Q: What does r2SCAN with HSE06 band edges give for a La<sub>3</sub>In contact on O-terminated diamond(110) (remark: this method failed its lab check)?
A: The n-type SBH is 4.00 eV and the p-type SBH is 1.29 eV.

Task: estimate the r2SCAN+rVV10 with HSE06 band edges result for Pd(111) on CaF2(110) (fluorite structure).
Answer: n-type SBH 5.21 eV

Task: estimate the r2SCAN with HSE06 band edges result for a ScNi<sub>2</sub>Ga contact on ZnO(10-10) (remark: this method failed its lab check).
Answer: n-type SBH -0.18 eV and p-type SBH 2.68 eV

Task: estimate the r2SCAN+rVV10 with HSE06 band edges result for Pm-3m NiAl(110) on R-3m Ba3As2O8(01-12) (remark: this method failed a lab check: a barrier's change between two metals on one substrate).
Answer: n-type SBH 1.46 eV and p-type SBH 4.81 eV

Q: What does r2SCAN+rVV10 with HSE06 band edges give for P6/mmm TiB2(10-11) on R-3m CdCN2(01-12) (remark: this method failed a lab check: a barrier's change between two metals on one substrate)?
A: The n-type SBH is 1.72 eV and the p-type SBH is 1.88 eV.

Task: estimate the r2SCAN+rVV10 with HSE06 band edges result for Ni(001) on top of LaOCl(001) (matlockite structure).
Answer: n-type SBH 1.77 eV

Task: estimate the r2SCAN+rVV10 with HSE06 band edges result for Im-3m Ta(110) on I-42d CdGeAs2(110) (remark: this method failed a lab check: a barrier's change between two metals on one substrate).
Answer: n-type SBH -0.217 eV and p-type SBH 0.671 eV

Task: estimate the r2SCAN with HSE06 band edges result for Ta on AlGaSb2(110) (remark: this method failed a lab check: a barrier's change between two contacts on one III–V crystal; this method failed a lab check: a barrier's change between two nitrides or other such compounds on Si or Ge).
Answer: n-type SBH 0.35 eV and p-type SBH 0.50 eV